Cs4Li3AgTi2Te8 [C2, no. 5] by r2SCAN => minimum distance from Te to its nearest neighbors 2.619 angstrom, longest Te–X distance (X = first-shell neighbor) 2.815 angstrom